YNb0.25Ta0.75O4 (C2/c, monoclinic), random-alloy phase | DFT-HSE06 | conduction band edge near k = (0.01, 0.11, 0.35) relative to the VBM: 5.49 eV | conduction band edge near k = (0, 0.85, 0) relative to the VBM: 5.52 eV | conduction band edge near k = (0.77, 0, −0.37) relative to the VBM: 5.53 eV | conduction band edge near k = (0.21, 1, −0.29) relative to the VBM: 5.70 eV
Bi2S1.875Se1.125 (Pnma, orthorhombic), random-alloy phase | DFT-HSE06 | conduction band edge near k = (0, 0.14, 0) relative to the VBM: 1.93 eV | conduction band edge near k = (0, 0.26, 0) relative to the VBM: 1.93 eV | conduction band edge near k = (0.31, 0.31, 0) relative to the VBM: 1.95 eV
(Y0.9Sc0.1)2Si2O7 (C2/m, monoclinic), random-alloy phase | DFT-HSE06 | E_g to the CB edge at the BZ-boundary k-point (0, 1, 0): 6.76 eV